Calculated properties

Y6BSe3S2 (space group C2/m); r2SCAN; optical absorption per unit volume of a small spherical particle in water between 400 and 700 nm 21 μm²/μm³; optical absorption per unit volume of a small spherical particle in water between 700 and 1350 nm 17 μm²/μm³
orthorhombic ordered Mg₀.₅Zn₀.₅S (space group #26); r2SCAN; enthalpy of formation -1.30 eV per atom
trigonal Cu1 Se2 Y1 (space group #156); r2SCAN (remark: signs depend on the cell's orientation); second-harmonic generation coefficient d33 -52.3 pm/V; second-harmonic generation coefficient d22 17.5 pm/V; second-harmonic generation coefficient d31 3.54 pm/V
monoclinic Br6 Cu2 Sn1 Tl2 (space group #12); r2SCAN+rVV10 shifted to the HSE06 gap; calculated blueshift of the absorption onset from the bandgap 0.11 eV; lowest photon energy with direct absorption coefficient α_dir ≥ 10 μm⁻¹ 3.07 eV; α_direct at λ = 589 nm 0.00 per μm; theoretical maximum power conversion efficiency of a 0.5 μm thick solar cell from direct absorption 10.1 %
monoclinic Ag2 Bi2 S6 U1 (space group #12); r2SCAN+rVV10; calculated smallest direct gap 0.93 eV; calculated E_g (with SOC) 0.49 eV
ScIn3F6 (space group Fmmm); r2SCAN shifted to the HSE06 gap; calculated blueshift of the absorption onset from the bandgap 0.11 eV; lowest photon energy with direct absorption coefficient α_dir ≥ 10 μm⁻¹ 2.39 eV; α_direct at λ = 589 nm 0.00 per μm; theoretical maximum power conversion efficiency of a 0.5 μm thick solar cell from direct absorption 18.3 %
CuAu-I In₀.₅Al₀.₅As; HSE06; calculated smallest direct gap 1.53 eV; calculated E_g (with SOC) 1.43 eV
monoclinic N2 S2 Se1 Y4 (space group #12); r2SCAN; number of 3p electrons per sulfur atom in filled states 4.8; VBM-referenced center of mass of the occupied S 3p partial DOS -2.44 eV